With r2SCAN+rVV10, we obtain for Zr$_{0.62}$Hf$_{0.38}$O$_{0.94}$N$_{0.71}$ glass (remark: a learned potential made the glass) a mass density of 7.276 g/cm^3, an E of 156 GPa, an average cation coordination number of 6.08, a mean bond length of 2.152 Å and an E_form of -2.78 eV/atom.

Calculations on TbRu2CP (Cmcm) with r2SCAN meta-GGA yield a Drude plasma frequency in the a direction of 2.9 eV, a plasma energy ħω_p in the b direction of 2.6 eV and an ω_p (E ∥ c) of 4.1 eV.

Calculations on La5Y2In4 (P2/m) with r2SCAN meta-GGA yield a ΔH_f of -0.4 eV/atom.

Calculations on Er2YbSe4 (Pnma) with r2SCAN+rVV10 yield a volume per atom of 25 A^3/atom.

Calculations on MgLa2ZrO6 (R-3) (biaxially strained by +1.5% in the (0001) plane) with HSE06+BSE (remark: doubtful) yield an E_b^exc of the direct-exciton ground state of 0.668 eV and an optical gap (lowest bright exciton) of 5.250 eV.

With HSE06 hybrid DFT, we obtain for Na2LiAlH6 (Fm-3m) a calculated band gap of 3.8 eV.

With HSE06 with r2SCAN's spin-orbit shift, we obtain for a vertical ZrSeS/antimonene heterostructure of monolayers (remark: unreliable, as it has next to no gap) a calculated band gap of antimonene of 1.466 eV and a calculated band gap of ZrSeS of 1.376 eV.

With r2SCAN+U shifted to the HSE06 gap, we obtain for MgCoMnO4 (P2/m) a long-wavelength index of refraction of 2.15, an ε_∞ of 4.63, a refractive index at a wavelength of 589 nm of 2.27, an optical anisotropy Δn in the long-wavelength limit of 0.231, a birefringence at a wavelength of 589 nm of 0.293 and a ν_d of 11.